First-principles data

MgAg<sub>6</sub>Ga<sub>4</sub> [P-6m2] by DFT-r2SCAN → wavelength (dip in reflectance) 560 nm, reflectance (dip in reflectance) 63 %
Th<sub>4</sub>OsRhTe<sub>2</sub> [P2/m] by r2SCAN+rVV10 → wavelength (dip in reflectance) 570 nm, reflectance (dip in reflectance) 39 %
Sr<sub>2</sub>Ir<sub>4</sub>GaSi<sub>3</sub> [P-4m2] by DFT-r2SCAN → wavelength (dip in reflectance) 520 nm, reflectance (dip in reflectance) 48 %
Sc<sub>6</sub>NiSb<sub>2</sub> [P-62m] by DFT-r2SCAN → wavelength (dip in reflectance) 600 nm, reflectance (dip in reflectance) 39 %
SrNiZn [P-6m2] by DFT-r2SCAN → wavelength (dip in reflectance) 510 nm, reflectance (dip in reflectance) 53 %
LaPt [Pnma] by DFT-r2SCAN → wavelength (dip in reflectance) 660 nm, reflectance (dip in reflectance) 39 %
Y2BiO2 [I4/mmm] by DFT-r2SCAN → wavelength (dip in reflectance) 510 nm, reflectance (dip in reflectance) 9 %
CaNi<sub>2</sub>Al<sub>5</sub> [Immm] by DFT-r2SCAN → wavelength (dip in reflectance) 600 nm, reflectance (dip in reflectance) 51 %
Mo<sub>3</sub>Rh<sub>5</sub> [Amm2] by DFT-r2SCAN → wavelength (dip in reflectance) 560 nm, reflectance (dip in reflectance) 66 %
ErHg [Pm-3m] by DFT-r2SCAN → wavelength (dip in reflectance) 620 nm, reflectance (dip in reflectance) 49 %
PrBe<sub>13</sub> [Fm-3c] by DFT-r2SCAN → wavelength (dip in reflectance) 410 nm, reflectance (dip in reflectance) 42 %
CaYIr [C2/m] by DFT-r2SCAN → wavelength (dip in reflectance) 520 nm, reflectance (dip in reflectance) 44 %